Computed values

1. V4Ru6ZnIn [I4/mmm]: r²SCAN unit cell volume (24 atoms) 334.0 Å³
2. Zn3Ge5 [R-3m]: r²SCAN cell volume (hexagonal axes, 24 atoms) 433.5 Å³
3. CoPdNi2Ge4 [Pm]: LDA cell volume V (8 atoms) 107.5 Å³
4. HfAg3 [P4/nmm]: GGA-PBEsol volume of the conventional unit cell (Z = 2) 143.1 Å³
5. ZnNi2Si2 [I4/mmm]: TM unit cell volume 130.3 Å³, number of atoms in the cell 10
6. K2NaOsO6 [Fmm2]: HSE unit cell volume 596.0 Å³, number of atoms in the cell 40
7. Rb2RuNOF5 [I4mm]: optB86b-vdW volume of the unit cell (20 atoms) 324.4 Å³
8. Ta4Mn5CoAl2 [P-4m2]: r²SCAN volume of the conventional unit cell (Z = 1) 163.4 Å³
9. kyawthuite (BiSbO4): r²SCAN unit cell volume 315.4 Å³, number of atoms in the cell 24
10. K3PtGe4 [Pmmn]: r2SCAN+rVV10 volume of the unit cell 459.2 Å³, number of atoms in the cell 16
11. LaIn2Al2 [I4/mmm]: GGA-PBEsol unit cell volume 236.7 Å³, number of formula units Z 2
12. Ra2TlTaO6 [Fm-3m]: AM05 conventional cell volume 612.6 Å³, number of atoms in the cell 40
13. RbMgH2F [P4/mmm]: HSE conventional cell volume 68.85 Å³, number of atoms in the cell 5
14. YAlCO [R-3m]: LDA unit-cell volume (hexagonal axes, 24 atoms) 306.8 Å³
15. YTc2 [P41212]: r²SCAN unit-cell volume (Z = 4) 221.8 Å³
16. MnO [I-4m2]: CHGNet 0.3.0 (machine-learned potential) (remark: doubtful) cell volume V (4 atoms) 56.37 Å³